{"compound": "BiSeBr", "space_group": "P63mc", "method": "r²SCAN+D3(BJ)", "volume [Å³/atom]": 31.7}
{"compound": "AlCuAg2O4", "space_group": "P2/m, No. 10", "method": "DFT (r2SCAN)", "electron effective mass [m_e]": 1.10}
{"compound": "PtRhMg4Ge2", "space_group": "P-6m2, No. 187", "method": "DFT (r2SCAN)", "states at the Fermi level per eV per atom of its element (Rh 4d)": 0.25, "states at the Fermi level per eV per atom of its element (Pt 5d)": 0.12, "states at the Fermi level per eV per atom of its element (Ge 4s)": 0.038, "states at the Fermi level per eV per atom of its element (Ge 4p)": 0.27}
{"compound": "RhLa5Sb2", "space_group": "Pnma, No. 62", "method": "r²SCAN+rVV10", "nearest neighbours (La–Rh) [Å]": 2.87, "nearest neighbours (La–Sb) [Å]": 3.29}